Computed values

compound  symmetry  method  result
ordered Ge0.75Si0.25  Pmn21, no. 31  PBEsol  conventional cell volume 177.1 Å³; number of atoms in the cell 8
KTiS2  R3m, no. 160  r2SCAN+D3(BJ)  unit cell volume (hexagonal axes, Z = 3) 241.6 Å³
Cu2Mg2O3  P4/mmm, no. 123  r2SCAN  conventional cell volume 73.92 Å³; number of atoms in the cell 7
TaVCo2Si2  Pmc21, no. 26  r2SCAN  unit cell volume 149.0 Å³; number of formula units Z 2
Hf8InGaC4Te2  Imm2, no. 44  r2SCAN  volume of the unit cell 549.8 Å³; number of formula units Z 2; volume per atom 17.18 Å³
SnTeSe4  P2/m, no. 10  r2SCAN+rVV10  volume of the conventional unit cell (6 atoms) 163.6 Å³
Na2AgBi2  Amm2, no. 38  r2SCAN  volume of the conventional unit cell (10 atoms) 264.1 Å³
Cu5Ag  P-6m2, no. 187  PBEsol  cell volume (6 atoms) 74.27 Å³
lithium auride  R-3m, no. 166  r2SCAN+SOC  unit-cell volume (hexagonal axes, 6 atoms) 87.06 Å³
Cs2TlAlF6  Fm-3m  r2SCAN  unit cell volume 739.6 Å³; number of atoms in the cell 40; volume per atom 18.49 Å³
Ta2WRu2  I4mm, no. 107  r2SCAN+SOC  unit-cell volume (10 atoms) 158.7 Å³
ordered HgS0.6Se0.4  R3m, no. 160  Stillinger-Weber (force field)  volume of the unit cell (hexagonal axes) 788.0 Å³; number of atoms in the cell 30; volume per atom 26.27 Å³
Cs2AgSnCl6  I4/mmm, no. 139  r2SCAN+rVV10  cell volume V 580.0 Å³; number of formula units Z 2; volume per atom 29.00 Å³
CeRhSb  P63/mmc  r2SCAN+rVV10  conventional cell volume (Z = 2) 138.1 Å³
Cr3Si-type trimolybdenum silicide  -  PBEsol  conventional cell volume (Z = 2) 115.2 Å³
Nb2W2Mo  C2/m  PBEsol  unit cell volume (10 atoms) 162.8 Å³